Calculations on Ga2AlPAs2 (space group Imm2) with PET-MAD-S 1.6 (machine-learned potential) yield a volume of the conventional unit cell (Z = 2) of 264.1 Å³.